LaSbTe (space group #62) / r2SCAN+rVV10 / bulk modulus B_0: 56 GPa